First-principles data

GW (G0W0 from r2SCAN) run on HfAg₂F₆ (space group P6̄2m) finished: theoretical electronic band gap = 5.8 eV
DFT-r2SCAN run on RuScSbO₆ (space group P4₂nm) finished: average vibrational frequency of the scandium atoms = 280 1/cm, average vibrational frequency of the ruthenium atoms = 259 1/cm, average vibrational frequency of the antimony atoms = 230 1/cm, average vibrational frequency of the oxygen atoms = 463 1/cm
DFT-r2SCAN run on Ti6RhIr (space group Cmmm) finished: plasma frequency = 3.42 eV, √⟨v_F²⟩ = 3.57 ×10⁵ m/s, ρλ = 16.1 ×10⁻¹⁶ Ω m², lowest Drude plasma frequency = 3.02 eV, maximum Drude plasma frequency = 3.74 eV, product of bulk resistivity and mean free path (ρ0λ) along the optimal axis = 13.3 ×10⁻¹⁶ Ω m²
DFT-r2SCAN run on ZnPtPdMg (space group F4̄3m) finished: formation energy per atom = -0.7 eV/atom
r2SCAN+rVV10 run on SnMnSe₄ (space group P2/m), at 300 K (remark: metallic, and in good metals electrons carry most of the heat; the lattice part leaves out scattering by electrons, so may be too high) finished: lattice thermal conductivity = 8.7 W/m-K, lattice thermal conductivity κ_pure of isotopically pure material = 8.9 W/m-K, phonon thermal conductivity for a grain size of 100 nm = 5.1 W/m-K, phonon thermal diffusivity Dph = 5.3 mm²/s, isochoric heat capacity Cv = 1.64 MJ/(m³ K), anharmonic linewidth/frequency (heat-capacity-weighted, %) = 1.1
DFT-HSE06 run on Pb₂B₂O₅ (space group P1) finished: formation energy per atom = -1.9 eV/atom
DFT-r2SCAN run on AlFe₃C(101̄1) slab (space group R3̄m) (remark: on the FeAl side of (10−11), N next to Al and Fe, H to Fe) finished: final-state energy for NH₃ dissociation onto adjacent sites (r2SCAN) = -1.30 eV
DFT (LDA) run on CaCuP2O7 (space group P21/c) (remark: in its own antiferromagnetic order) finished: net spin moment = 0.0 Bohr magnetons per atom